Calculated properties

Calculations on ordered Mg₀.₅Hg₀.₅Se₀.₇₅S₀.₂₅ [Pm] with PBEsol+D3(BJ) (remark: doubtful: it includes the strain energy of another functional's geometry) yield an energy of mixing from MgHgSe2 and MgHgS2 in the Pmn21 structure of 14.49 meV/atom.